DFT results

## tetragonal intermetallic Ni2PtZn (P4/mmm)
r2SCAN meta-GGA results
states at the Fermi level per eV per atom of its element (Ni 3d): 0.81
states at the Fermi level per eV per atom of its element (Pt 5d): 0.30
states at the Fermi level per eV per atom of its element (Zn 3d): 0.019